Computed values

compound & space group & system & experimental value & theory & remark & result \\
\hline
Ba2AgPuO6 & I4/m & - & - & r²SCAN+U & - & net spin moment 0.00 μB per atom \\
TiV2O4 & Imma & - & - & PBEsol+DMFT & - & largest local d moment surviving at long times in the paramagnet 2.885 μB; maximum instantaneous local moment of a d shell 2.973 μB \\
Bi$_{2}$MgSe$_{4}$ (bismuth magnesium selenide) & Fd$\bar{3}$m & - & - & HSE06 hybrid DFT & - & calculated bandgap 1.77 eV \\
Ti$_{2}$ZnGe$_{3}$ (titanium zinc germanide) & Amm2 & (010)-oriented surface, 9.1 Å film & - & HSE06 hybrid DFT & - & density of states within about 0.2 eV of the Fermi energy 0.556 states/eV per atom \\
L12 CrPt$_{3}$ & - & - & ordered moment = 2.22 μB (for Cr, 300 K, ordered alloy) & optB86b-vdW & - & density of states within about 0.4 eV of the Fermi energy 1.128 states/eV per atom; spin polarization near E$_{F}$ 59.56 %; largest local magnetic moment (spin contribution) 2.745 μB \\
YBiO3 & R3c & interstitial H & - & r²SCAN with HSE06 band edges & further charges may be stable & transition level ε(−1/+1) measured from the VBM 2.95 eV; transition level ε(−1/+1) measured down from the CBM 1.36 eV \\
NaP$_{5}$ (sodium phosphide) & Pnma & - & - & r2SCAN meta-GGA & - & ⟨q$_{Bader}$⟩(Na) 0.86 e; ⟨q$_{Bader}$⟩(P) -0.17 e \\
AgCd2AlO4 & I-42m & Co on Al's site & - & r²SCAN with HSE06 band edges & - & number of unpaired electrons (q = +1) 5; number of unpaired electrons (q = 0) 4 \\
Bi$_{12}$TiO$_{20}$ (bismuth titanium oxide) & I23 & $\mathrm{O_{i}}$ center & - & HSE06 hybrid DFT & - & transition level ε(0/+2) measured from the VBM 0.86 eV; transition level ε(0/+2) measured down from the CBM 2.67 eV; transition level ε(−2/0) measured from the VBM 1.57 eV; transition level ε(−2/0) measured down from the CBM 1.96 eV \\
intermetallic SrNiCuAl$_{5}$ & Imm2 & - & - & r2SCAN meta-GGA & - & ε$_{2}$^inter(0.5 eV) 34; ε$_{2}$^inter(0.75 eV) 31; ε$_{2}$^inter(1 eV) 23; ε$_{2}$^inter(1.25 eV) 21; ε$_{2}$^inter(1.5 eV) 19; ε$_{2}$^inter(2 eV) 25 \\
C$_{10}$H$_{8}$N$_{2}$S & P$\bar{1}$ & - & - & r²SCAN+rVV10 & - & ΔH$_{f}$ 0.06 eV atom⁻¹ \\
alpha-SnSe & - & $\mathrm{O_{Se}}$ center, in the growth that favours it most & - & r²SCAN+rVV10 with HSE06 band edges & - & defect formation energy of the 0 charge state for E$_{F}$ at the valence band edge 0.86 eV \\
Hf5VN6 & C2/m & - & - & r2SCAN meta-GGA & - & d ln μ/d ln V of the magnetic moment μ 1.10; bulk modulus 267 GPa \\
intermetallic V$_{5}$Mo$_{4}$Au & P4/mmm & - & - & r2SCAN meta-GGA & - & product of resistivity and electron mean free path along the least favourable axis 21.2 ×10⁻¹⁶ Ω m²; degree of spin polarization of the current -13 % \\
V12AlGe3 & Pmmm & - & - & r2SCAN meta-GGA & - & net spin moment 0.00 μB per atom \\
cubic Sr2CoTaO6 & Fm-3m, no. 225 & V(O), in the growth that favours it most & - & r²SCAN with HSE06 band edges & further charges may be stable & defect formation energy of the +2 charge state for E$_{F}$ at the valence band edge -2.65 eV; defect formation energy of the +1 charge state for E$_{F}$ at the valence band edge -0.78 eV; defect formation energy of the 0 charge state for E$_{F}$ at the valence band edge 2.30 eV \\
PmDyO$_{2}$Se & P2$_{1}$/m & - & - & r2SCAN meta-GGA & - & electron effective mass at 7° from [10$\bar{1}$] 0.54 mₑ; effective electron mass in the b direction 0.75 mₑ; electron effective mass at 17° from [101] 0.98 mₑ \\
BaSrMgH$_{6}$ (barium strontium magnesium hydride) & P3m1 & - & - & r2SCAN meta-GGA & - & ΔH$_{f}$ -0.55 eV atom⁻¹ \\
intermetallic Sc$_{6}$Co$_{2}$In & Immm & - & - & r2SCAN meta-GGA & - & average Bader volume of Sc 15.3 Å3; average Bader volume of Co 25.6 Å3; average Bader volume of In 40.1 Å3 \\
HgTeSe2 & C2/m & sheet, 3 layers & - & HSEsol & - & surface ionization potential (IP) 5.41 eV \\
C54 TiSi$_{2}$ & - & - & - & r2SCAN meta-GGA & - & critical temperature for superconductivity with Coulomb parameter μ* = 0.10 0.16 K; critical temperature for superconductivity with Coulomb parameter μ* = 0.16 0.00 K \\
CdGeO$_{3}$ perovskite & - & - & - & r2SCAN meta-GGA & - & d$_{NN}$(Ge–O) 1.90 angstrom; d$_{NN}$(Cd–O) 2.22 angstrom \\
C$_{13}$H$_{15}$NO$_{3}$ & P$\bar{1}$ & - & - & r²SCAN+rVV10 & - & d$_{NN}$(H–N) 1.03 angstrom; d$_{NN}$(C–H) 1.08 angstrom; d$_{NN}$(C–O) 1.22 angstrom; shortest C–C distance 1.33 angstrom; d$_{NN}$(C–N) 1.35 angstrom \\
V4AlGeC2 & P-6m2 & - & - & r2SCAN meta-GGA & - & ⟨q$_{Bader}$⟩(V) 1.16 e; ⟨q$_{Bader}$⟩(Al) -0.29 e; ⟨q$_{Bader}$⟩(Ge) -0.78 e; ⟨q$_{Bader}$⟩(C) -1.78 e \\
delafossite CuGaO2 & R-3m & Cu on Ga's site, in the growth that favours it most & - & r²SCAN with HSE06 band edges & further charges may be stable & midgap formation energy 0.35 eV \\
K$_{3}$NpPu$_{3}$S$_{8}$ (potassium neptunium plutonium sulfide) & R$\bar{3}$m & - & - & r²SCAN+rVV10 & - & modulus of the Np atomic spin moment with SO coupling 3.02 μB; modulus of the Pu atomic spin moment with SO coupling 4.51 μB; total spin magnetization with SOC 17.44 μB per formula unit \\
β-CsBiS2 & P21/c & - & - & r²SCAN+rVV10 & - & one-dimensional r.m.s. amplitude of vibration of cesium atoms at 0 K 0.051 angstrom; one-dimensional r.m.s. amplitude of vibration of bismuth atoms at 0 K 0.040 angstrom; one-dimensional r.m.s. amplitude of vibration of sulfur atoms at 0 K 0.065 angstrom \\
intermetallic Y$_{5}$PdIn$_{2}$ & Pbam & - & - & r2SCAN meta-GGA & - & ε$_{2}$^inter(0.5 eV) 62; ε$_{2}$^inter(0.75 eV) 47; ε$_{2}$^inter(1 eV) 37; ε$_{2}$^inter(1.25 eV) 26; ε$_{2}$^inter(1.5 eV) 21; ε$_{2}$^inter(2 eV) 13 \\
Ta(110)/LiGa(111) stack & - & - & - & r²SCAN+rVV10 & - & ideal work of separation (W$_{sep}$) 2.33 J/m²; shortest interatomic distance across the interface 2.55 angstrom; contact potential difference Φ(film) − Φ(substrate) 1.82 eV \\
intermetallic Nb$_{3}$TiRh$_{2}$ & P4mm & - & - & optB88-vdW & - & density of states within about 0.2 eV of the Fermi energy 0.976 states/eV per atom \\
SrP$_{15}$ (strontium phosphide) & P$\bar{1}$ & (1$\bar{1}$0)-oriented surface, terminated by P over 2 P (out of 5 P), 2 P, P, 3 P (out of 5 P) and 3 P & - & r²SCAN+rVV10 & - & work function φ 3.81 eV \\
ScSbO$_{4}$ & C2/m & - & - & r2SCAN meta-GGA & - & calculated direct band gap 4.074 eV \\